DFT results

r²SCAN+rVV10 predicts that AlB2N2As in Fmm2 has a cell volume of 284.5 Å³ and a number of atoms in the cell of 24.
HSE06 predicts that Ba3Y4O9 in R3 has a unit cell volume (hexagonal axes, Z = 3) of 812.6 Å³ and a volume per atom of 16.93 Å³.